{"formula": "LaYCo", "sg": "Immm", "xc": "r²SCAN", "volume of the conventional unit cell (Z = 4) [Å³]": 312.6}
{"formula": "Sr2AgP", "sg": "R-3m", "xc": "HSE06", "conventional cell volume (hexagonal axes, 12 atoms) [Å³]": 406.5}
{"formula": "β-brass (CuZn)", "sg": "Pm-3m", "xc": "r²SCAN", "unit-cell volume [Å³]": 24.88, "number of formula units Z": 1}
{"formula": "CuTeSe", "sg": "P2_13", "xc": "PET-MAD-S 1.6 (machine-learned potential)", "unit cell volume [Å³]": 262.2, "number of atoms in the cell": 12}
{"formula": "Hf3Mo2CrN6", "sg": "P3m1", "xc": "SevenNet-0 (machine-learned potential)", "remark": "not the ground state", "unit cell volume [Å³]": 127.9, "number of atoms in the cell": 12}
{"formula": "ordered Ge0.125Si0.875", "sg": "Amm2", "xc": "RPBE", "unit cell volume [Å³]": 340.3, "number of atoms in the cell": 16}
{"formula": "CdCN2", "sg": "I-42d", "xc": "r²SCAN", "unit cell volume (32 atoms) [Å³]": 534.3}
{"formula": "PbSi3CGe3", "sg": "Amm2", "xc": "r²SCAN", "unit cell volume (Z = 2) [Å³]": 308.0, "volume per atom [Å³]": 19.25}
{"formula": "α-GeSe", "sg": "Pnma", "xc": "vdW-DF3-opt2", "unit-cell volume (8 atoms) [Å³]": 186.1}
{"formula": "Ho2(BF4)3F3", "sg": "R3c", "xc": "HSE06", "volume of the unit cell (hexagonal axes) [Å³]": 1584, "number of atoms in the cell": 120}
{"formula": "KNaMg2As2", "sg": "P4mm", "xc": "LDA", "unit cell volume [Å³]": 142.2, "number of formula units Z": 1}
{"formula": "Pt3Cu2", "sg": "P-3m1", "xc": "PBEsol", "cell volume V (Z = 1) [Å³]": 68.81}
{"formula": "Bi3O2S3", "sg": "I4/mmm", "xc": "r2SCAN+D4", "conventional cell volume (Z = 4) [Å³]": 659.2}
{"formula": "NbAs", "sg": "I4_1md", "xc": "PBEsol", "cell volume V (Z = 4) [Å³]": 137.2, "volume per atom [Å³]": 17.15}
{"formula": "Co2MoVSb4", "sg": "P-6m2", "xc": "LDA", "unit cell volume [Å³]": 139.4, "number of atoms in the cell": 8, "volume per atom [Å³]": 17.42}
{"formula": "Al2Ru", "sg": "Fm-3m", "xc": "BLYP", "conventional cell volume [Å³]": 215.0, "number of atoms in the cell": 12, "volume per atom [Å³]": 17.92}